DFT results

r²SCAN gives Y$_{2}$CuP$_{2}$O in C2/m (at a temperature of 300 K) a κ$_{lat}$ of 3.3 W/mK, an isotopically pure lattice thermal conductivity of 3.3 W/mK, a lattice thermal conductivity at a grain size of 100 nm of 2.2 W/mK, a lattice thermal diffusivity of 1.6 mm²/s, a C$_{V}$ per unit volume of 2.11 MJ/(m³ K) and a heat-capacity-weighted anharmonic phonon linewidth as a percentage of frequency of 2.4.
r²SCAN gives InSiP$_{3}$ in Pnma (at a temperature of 600 K) a lattice thermal conductivity along the a axis of 1.9 W/mK, a lattice thermal conductivity along the b axis of 2.4 W/mK and a lattice thermal conductivity along the c axis of 1.2 W/mK.
r2SCAN+rVV10 predicts that In3AsSe3 in Cm (at 600 K) has a κ$_{lat}$ of 0.97 W/mK, an isotopically pure lattice thermal conductivity of 0.98 W/mK, a lattice thermal conductivity at a grain size of 100 nm of 0.81 W/mK, a lattice thermal diffusivity of 0.69 mm²/s, a C$_{V}$ per unit volume of 1.40 MJ/(m³ K) and a heat-capacity-weighted anharmonic phonon linewidth as a percentage of frequency of 5.9.
r²SCAN predicts that Sc4SbN3 in P63/mmc (at 300 K) (remark: metallic, and in good metals electrons carry most of the heat; the lattice part leaves out scattering by electrons, so may be too high) has a lattice thermal conductivity along the a axis of 13 W/mK, a lattice thermal conductivity along the b axis of 13 W/mK and a lattice thermal conductivity along the c axis of 4.9 W/mK.
r2SCAN+U predicts that BaCaFeF$_{7}$ in P2/c (at a temperature of 300 K) has a κ$_{lat}$ of 0.96 W/mK, an isotopically pure lattice thermal conductivity of 0.96 W/mK, a lattice thermal conductivity at a grain size of 100 nm of 0.92 W/mK, a lattice thermal diffusivity of 0.38 mm²/s, a C$_{V}$ per unit volume of 2.54 MJ/(m³ K) and a heat-capacity-weighted anharmonic phonon linewidth as a percentage of frequency of 6.6.
r2SCAN+rVV10 predicts that ε-molybdenum trioxide (at a temperature of 600 K) has a κ$_{lat}$ of 4.8 W/mK, an isotopically pure lattice thermal conductivity of 4.8 W/mK, a lattice thermal conductivity at a grain size of 100 nm of 4.1 W/mK, a lattice thermal diffusivity of 1.6 mm²/s, a C$_{V}$ per unit volume of 3.01 MJ/(m³ K) and a heat-capacity-weighted anharmonic phonon linewidth as a percentage of frequency of 4.4.
r²SCAN gives IrO$_{2}$ (iridium oxide) in P4$_{2}$/mnm (at a temperature of 600 K) (remark: metallic, and in good metals electrons carry most of the heat; by r2SCAN, their part is 85 W/(m K) at 300 K; the lattice part leaves out scattering by electrons, so may be too high) a κ$_{lat}$ of 69 W/mK, an isotopically pure lattice thermal conductivity of 70 W/mK, a lattice thermal conductivity at a grain size of 100 nm of 37 W/mK, a lattice thermal diffusivity of 20 mm²/s, a C$_{V}$ per unit volume of 3.50 MJ/(m³ K) and a heat-capacity-weighted anharmonic phonon linewidth as a percentage of frequency of 0.71.
r2SCAN+U predicts that NiAs2O4 in P42/mbc (at 600 K) has a lattice thermal conductivity along the a axis of 2.6 W/mK, a lattice thermal conductivity along the b axis of 2.6 W/mK and a lattice thermal conductivity along the c axis of 4.5 W/mK.
r2SCAN+U predicts that Zn2GaV3O8 in R-3 (at 300 K) has a κ$_{lat}$ of 24 W/mK, an isotopically pure lattice thermal conductivity of 24 W/mK, a lattice thermal conductivity at a grain size of 100 nm of 9.7 W/mK, a lattice thermal diffusivity of 8.0 mm²/s, a C$_{V}$ per unit volume of 2.95 MJ/(m³ K) and a heat-capacity-weighted anharmonic phonon linewidth as a percentage of frequency of 1.1.
r²SCAN gives dolomite-type SrSn(BO$_{3}$)$_{2}$ (at a temperature of 600 K) a lattice thermal conductivity along the a axis of 4.4 W/mK, a lattice thermal conductivity along the b axis of 4.4 W/mK and a lattice thermal conductivity along the c axis of 2.6 W/mK.
r2SCAN+U gives perovskite calcium manganite in Pnma (at a temperature of 600 K) a lattice thermal conductivity along the a axis of 4.7 W/mK, a lattice thermal conductivity along the b axis of 4.5 W/mK and a lattice thermal conductivity along the c axis of 4.4 W/mK.
r²SCAN predicts that Zn$_{4}$MnS$_{5}$ in P3m1 (at a temperature of 600 K) has a lattice thermal conductivity along the a axis of 8.6 W/mK, a lattice thermal conductivity along the b axis of 8.6 W/mK and a lattice thermal conductivity along the c axis of 6.1 W/mK.
r2SCAN+U gives Ni$_{3}$Cr$_{2}$O$_{8}$ in C222$_{1}$ (at a temperature of 600 K) a lattice thermal conductivity along the a axis of 4.9 W/mK, a lattice thermal conductivity along the b axis of 4.1 W/mK and a lattice thermal conductivity along the c axis of 5.7 W/mK.
r2SCAN+rVV10 predicts that Ba$_{2}$CuAsO in P2$_{1}$/m (at a temperature of 300 K) has a κ$_{lat}$ of 2.3 W/mK, an isotopically pure lattice thermal conductivity of 2.4 W/mK, a lattice thermal conductivity at a grain size of 100 nm of 1.6 W/mK, a lattice thermal diffusivity of 1.4 mm²/s, a C$_{V}$ per unit volume of 1.63 MJ/(m³ K) and a heat-capacity-weighted anharmonic phonon linewidth as a percentage of frequency of 3.2.
r2SCAN+rVV10 predicts that tetragonal CsAuCl$_{3}$ perovskite in I4/mmm (at a temperature of 300 K) has a κ$_{lat}$ of 0.51 W/mK, an isotopically pure lattice thermal conductivity of 0.52 W/mK, a lattice thermal conductivity at a grain size of 100 nm of 0.47 W/mK, a lattice thermal diffusivity of 0.38 mm²/s, a C$_{V}$ per unit volume of 1.36 MJ/(m³ K) and a heat-capacity-weighted anharmonic phonon linewidth as a percentage of frequency of 7.6.
r²SCAN gives zircon-type terbium arsenate (at a temperature of 600 K) a κ$_{lat}$ of 5.4 W/mK, an isotopically pure lattice thermal conductivity of 5.4 W/mK, a lattice thermal conductivity at a grain size of 100 nm of 4.1 W/mK, a lattice thermal diffusivity of 1.9 mm²/s, a C$_{V}$ per unit volume of 2.84 MJ/(m³ K) and a heat-capacity-weighted anharmonic phonon linewidth as a percentage of frequency of 2.9.
r²SCAN predicts that CuRhSnSe$_{4}$ in Imma (at a temperature of 600 K) has a κ$_{lat}$ of 2.3 W/mK, an isotopically pure lattice thermal conductivity of 2.3 W/mK, a lattice thermal conductivity at a grain size of 100 nm of 1.5 W/mK, a lattice thermal diffusivity of 1.2 mm²/s, a C$_{V}$ per unit volume of 1.88 MJ/(m³ K) and a heat-capacity-weighted anharmonic phonon linewidth as a percentage of frequency of 4.7.
r²SCAN predicts that Sr2SnSe3F2 in Pnma (at 300 K) has a lattice thermal conductivity along the a axis of 1.2 W/mK, a lattice thermal conductivity along the b axis of 0.82 W/mK and a lattice thermal conductivity along the c axis of 0.97 W/mK.
r2SCAN+U predicts that NiRhF$_{6}$ in R-3 (at a temperature of 300 K) has a lattice thermal conductivity along the a axis of 9.2 W/mK, a lattice thermal conductivity along the b axis of 9.2 W/mK and a lattice thermal conductivity along the c axis of 13 W/mK.
r2SCAN+rVV10 gives BeIn2Se4 in I-42m (at 600 K) a κ$_{lat}$ of 3.2 W/mK, an isotopically pure lattice thermal conductivity of 3.2 W/mK, a lattice thermal conductivity at a grain size of 100 nm of 2.0 W/mK, a lattice thermal diffusivity of 2.0 mm²/s, a C$_{V}$ per unit volume of 1.58 MJ/(m³ K) and a heat-capacity-weighted anharmonic phonon linewidth as a percentage of frequency of 2.9.
r²SCAN predicts that SrTaO3 in Pnma (at 600 K) (remark: metallic, and in good metals electrons carry most of the heat; the lattice part leaves out scattering by electrons, so may be too high) has a lattice thermal conductivity along the a axis of 3.0 W/mK, a lattice thermal conductivity along the b axis of 3.1 W/mK and a lattice thermal conductivity along the c axis of 3.0 W/mK.
r²SCAN predicts that perovskite lanthanum tungsten nitride (at a temperature of 600 K) has a lattice thermal conductivity along the a axis of 4.2 W/mK, a lattice thermal conductivity along the b axis of 4.2 W/mK and a lattice thermal conductivity along the c axis of 3.6 W/mK.
r²SCAN predicts that Sr$_{2}$YCu$_{2}$GaO$_{7}$ in Ima2 (at a temperature of 600 K) has a lattice thermal conductivity along the a axis of 1.3 W/mK, a lattice thermal conductivity along the b axis of 1.9 W/mK and a lattice thermal conductivity along the c axis of 2.2 W/mK.
r²SCAN gives D022 niobium trialuminide in I4/mmm (at a temperature of 300 K) (remark: metallic, and in good metals electrons carry most of the heat; the lattice part leaves out scattering by electrons, so may be too high) a lattice thermal conductivity along the a axis of 41 W/mK, a lattice thermal conductivity along the b axis of 41 W/mK and a lattice thermal conductivity along the c axis of 20 W/mK.